Calculated properties

[r2SCAN] Na2Cd3SnO6 (P3112), (11-23) facet (remark: may be polar): surface energy σ = 0.87 J m-2
[r2SCAN] Rh2HfSn (I4/mmm), (111) surface: surface energy σ = 1.72 J m-2
[r2SCAN] Zr3CSb (Cmcm), (010) facet: surface energy σ = 1.45 J m-2
[r2SCAN] Nb4O (I4/mmm), (101) surface: surface energy σ = 2.28 J m-2
[r2SCAN] CaAsP2 (P-1), (1-10) facet: surface energy σ = 0.62 J m-2
[PBEsol] Ta8Au (I4/mmm), (001) facet, 5.1 Å thick: surface energy σ = 2.96 J m-2
[r²SCAN+U] Mg2Fe2ZrTi(PO4)6 (R3), (2-1-16) surface (remark: perhaps lowered by a distortion): surface energy σ = 0.82 J m-2
[r2SCAN] Sc8CoNi2 (C2/m), (010) facet, Sc8CoNi2 termination above Sc8CoNi2: surface energy σ = 1.36 J m-2
[PBEsol] Co2Rh (Pnma), (203) facet: surface energy σ = 2.45 J m-2
[r²SCAN+rVV10] SrZrSi2O7 (P21/c), (100) facet: surface energy σ = 1.10 J m-2
[r²SCAN+rVV10] Ta3N (Immm), (103) surface: surface energy σ = 2.85 J m-2
[r2SCAN] Zr3Os4Al (R-3m), (10-11) facet: surface energy σ = 2.74 J m-2
[r²SCAN+rVV10] TaAl5 (P4/nmm), (113) facet: surface energy σ = 1.52 J m-2
[r2SCAN] aluminum orthovanadate (I-4), (112) facet: surface energy σ = 0.84 J m-2
[r2SCAN] TiTaReOs (R-3m), (02-21) facet: surface energy σ = 3.59 J m-2
[r2SCAN] Cu3In3O8 (C2/m), (310) facet: surface energy σ = 0.88 J m-2
[r2SCAN] Pr2CdSi2 (P4/mbm), (301) facet: surface energy σ = 1.17 J m-2
[r²SCAN+rVV10] Ba3Sc8In3S16 (R-3m), (0001) facet: surface energy σ = 0.20 J m-2
[r2SCAN] Ta2Ge (I4/mcm), (111) facet: surface energy σ = 2.15 J m-2
[SevenNet-0 (machine-learned potential)] Ni3GeSi (P-6m2), (11-20) facet, 11.4 Å thick: surface energy σ = 1.22 J m-2
[r2SCAN] Zn4PS2I (I-42m), (101) facet (remark: may be polar): surface energy σ = 0.53 J m-2
[r2SCAN] Sr3Au2Sn2 (C2/m), (001) facet, 22.7 Å thick: surface energy σ = 0.72 J m-2
[r2SCAN] Mg3Ru2 (P4132), (110) surface, ending in half a plane of Mg over Mg, 2 Mg and 2 Ru: surface energy σ = 1.40 J m-2
[r2SCAN] PrMn2Si2 (I4/mmm), (104) facet: surface energy σ = 1.36 J m-2
[r2SCAN] barytocalcite Ba0.5Ca0.5CO3, (10-1) facet, O termination above BaCO: surface energy σ = 0.56 J m-2
[PBEsol] Au3In2Bi (Cmcm), (010) facet, 7.7 Å thick: surface energy σ = 0.73 J m-2
[r²SCAN+rVV10] HfO2 (Pca21), (110) surface: surface energy σ = 2.03 J m-2
[r2SCAN] Mg26CdSe27 (Fm-3m), (100) facet: surface energy σ = 0.39 J m-2
[r2SCAN] CsSc2ZrTe2 (P4/mmm), (001) facet: surface energy σ = 0.25 J m-2
[r²SCAN+rVV10] In2SiPo (I-42d), (101) facet (remark: may be polar): surface energy σ = 0.68 J m-2
[r²SCAN+rVV10] Bi2Ge2S5 (P-3m1), (0001) facet, S termination above Bi: surface energy σ = 0.15 J m-2
[SOGGA] Nb5Te4 (I4/m), (110) facet, 14.5 Å thick (remark: doubtful: it includes the strain energy of another functional's geometry): surface energy σ = 0.56 J m-2